First-principles data

tetragonal Fe-Ga-In compound Fe6GaIn (space group P4/mmm, tetragonal) by DFT-PBEsol -> cell volume V 99.40 Å³, number of formula units Z 1
CoTe (space group P63/mmc) by SOGGA -> cell volume V 65.78 Å³, number of atoms in the cell 4